Computed values

[PBE] SnGeSi₄O₁₂ (C2, no. 5): unit-cell volume = 511.0 Å³, number of formula units Z = 2
[SevenNet-0 (machine-learned potential)] Rb₂SO₂F₄ (I4/mmm, no. 139): cell volume (18 atoms) = 329.3 Å³, volume per atom = 18.29 Å³
[r2SCAN] Mg₂HfIr₃ (Cmmm, no. 65): unit-cell volume (Z = 4) = 373.7 Å³
[r2SCAN+rVV10] Tl₃BiPu₂S₆ (C2/m, no. 12): unit-cell volume (Z = 2) = 646.1 Å³